First-principles data

orthorhombic Hf-Au-Zn compound Hf2Au8Zn (Immm) by DFT-r2SCAN -> volume of the unit cell (Z = 2) 396.5 Å³
trigonal KScSSe (P3m1) by DFT-HSE06 -> volume of the unit cell 107.5 Å³, number of atoms in the cell 4, volume per atom 26.87 Å³
TaNi9Al2 (P4/mmm) by DFT-PBE -> volume of the unit cell 139.1 Å³, number of formula units Z 1, volume per atom 11.59 Å³
monoclinic CdHg4Se2Te3 (Cm) by PET-MAD-S 1.6 (machine-learned potential) -> volume of the unit cell (20 atoms) 662.3 Å³, volume per atom 33.12 Å³